{"formula": "RbZn2(BO3)Cl2", "sg": "No. 155", "case": "Cl_O", "xc": "r2SCAN with HSE06 band edges", "(+1/-1) charge transition level above the VBM [eV]": 3.87, "(+1/-1) charge transition level below the CBM [eV]": 1.73}
{"formula": "AgCu2NbSe4", "sg": "No. 111", "case": "V_Nb", "xc": "DD-RSH-CAM", "remark": "further charges may be stable", "(+2/+1) charge transition level above the VBM [eV]": 0.03, "(+2/+1) charge transition level below the CBM [eV]": 2.44, "(0/-2) charge transition level above the VBM [eV]": 1.49, "(0/-2) charge transition level below the CBM [eV]": 0.98}
{"formula": "wurtzite GaN", "sg": "P63mc", "case": "Ca on Ga's site next to P on N's site", "xc": "DFT (r2SCAN)", "remark": "Ca_Ga–P_N can rearrange into a lower defect", "(+1/0) charge transition level above the VBM [eV]": 0.30, "acceptor ionization energy (0/-1) [eV]": 0.66}
{"formula": "monoclinic zirconium(IV) oxide", "sg": "No. 14", "case": "C_O-F_O", "xc": "hybrid DFT (HSE06)", "(+5/-1) charge transition level above the VBM [eV]": 2.76, "(+5/-1) charge transition level below the CBM [eV]": 2.44}
{"formula": "zinc selenite (ZnSeO3)", "sg": "No. 62", "case": "C_O, 8d site (0.19, 0.08, 0.37)", "xc": "hybrid DFT (HSE06)", "remark": "further charges may be stable", "(-1/-2) charge transition level above the VBM [eV]": 2.83, "(-1/-2) charge transition level below the CBM [eV]": 2.35}
{"formula": "Cu2MoSe4", "sg": "No. 111", "case": "F_Se", "xc": "hybrid DFT (HSE06)", "remark": "further charges may be stable", "(+1/0) charge transition level above the VBM [eV]": 0.55, "donor ionization energy (+1/0) [eV]": 0.80}
{"formula": "BaAgAs", "sg": "P63/mmc", "case": "Ge on As's site", "xc": "hybrid DFT (HSE06)", "acceptor ionization energy (0/-1) [eV]": 0.00, "(0/-1) charge transition level below the CBM [eV]": 0.69}
{"formula": "LiAlGe", "sg": "No. 216", "case": "Mg_Li", "xc": "hybrid DFT (HSE06)", "(+1/0) charge transition level above the VBM [eV]": 0.40, "donor ionization energy (+1/0) [eV]": 0.01}
{"formula": "ZrOS", "sg": "P213", "case": "O vacancy", "xc": "hybrid DFT (HSE06)", "remark": "further charges may be stable", "(+2/+1) charge transition level above the VBM [eV]": 1.77, "(+2/+1) charge transition level below the CBM [eV]": 1.77, "(+1/0) charge transition level above the VBM [eV]": 2.28, "donor ionization energy (+1/0) [eV]": 1.26}
{"formula": "MgCuP", "sg": "No. 62", "case": "V_P", "xc": "hybrid DFT (HSE06)", "(+1/0) charge transition level above the VBM [eV]": 0.49, "donor ionization energy (+1/0) [eV]": 0.00}
{"formula": "ordered CuGaSe1.5S0.5", "sg": "No. 5", "case": "V_Se, Wyckoff position 2a (0, 0.74, 0)", "xc": "DD-RSH-CAM", "remark": "further charges may be stable", "(+2/0) charge transition level above the VBM [eV]": 0.45, "(+2/0) charge transition level below the CBM [eV]": 1.63, "(0/-2) charge transition level above the VBM [eV]": 1.75, "(0/-2) charge transition level below the CBM [eV]": 0.32}
{"formula": "MgSeO4", "sg": "Pnma", "case": "interstitial Mg", "xc": "hybrid DFT (HSE06)", "remark": "further charges may be stable", "(+2/+1) charge transition level above the VBM [eV]": 3.34, "(+2/+1) charge transition level below the CBM [eV]": 2.29, "(+1/0) charge transition level above the VBM [eV]": 3.64, "donor ionization energy (+1/0) [eV]": 1.99}
{"formula": "Sr3AlSb3", "sg": "No. 64", "case": "H_i", "xc": "r2SCAN+rVV10 with HSE06 band edges", "(+1/-1) charge transition level above the VBM [eV]": 0.66, "(+1/-1) charge transition level below the CBM [eV]": 0.36}
{"formula": "dolomite calcium magnesium dicarbonate", "case": "La_Ca", "xc": "DD-RSH-CAM", "(+1/0) charge transition level above the VBM [eV]": 7.81, "donor ionization energy (+1/0) [eV]": 2.42, "acceptor ionization energy (0/-1) [eV]": 7.81, "(0/-1) charge transition level below the CBM [eV]": 2.42}
{"formula": "Sr2MgBiSb", "sg": "No. 36", "case": "V_Sb", "xc": "hybrid DFT (HSE06)", "(+2/+1) charge transition level above the VBM [eV]": 0.35, "(+2/+1) charge transition level below the CBM [eV]": 0.83, "(+1/0) charge transition level above the VBM [eV]": 1.16, "donor ionization energy (+1/0) [eV]": 0.02}
{"formula": "YSc3O6", "sg": "No. 206", "case": "Zr_Y", "xc": "hybrid DFT (HSE06)", "(+1/0) charge transition level above the VBM [eV]": 5.06, "donor ionization energy (+1/0) [eV]": 0.37, "acceptor ionization energy (0/-1) [eV]": 5.16, "(0/-1) charge transition level below the CBM [eV]": 0.27}